Simulation summary

Compound	Symmetry	System	Method	Remark	Conductivity effective mass along a at 300 K [m0]	Conductivity effective mass along the c axis at 300 K [m0]
γ-indium monoselenide	R3m, No. 160	electron carriers	PBEsol on HSE06 bands+SOC	The mobility isn't shown to be converged with the carriers' mesh of wavevectors	0.15	0.11
Zr3GeO8	I-42m, No. 121	electron carriers	PBEsol on HSE06 bands+SOC	Along at least one direction, the mobility isn't converged; The power factor isn't converged with the carriers' mesh of wavevectors	1.1	3.6